Simulation summary

Mo1 Ru3 (space group P6$_{3}$/mmc, #194) by WC => DOS near E$_{F}$ (about ±0.2 eV) 1.006 states/eV per atom
Hf1 Mn1 Zn4 (space group F$\bar{4}$3m, #216) by r2SCAN meta-GGA => ε″ (interband, 3 eV) 15, ε″ (interband, 5 eV) 9.4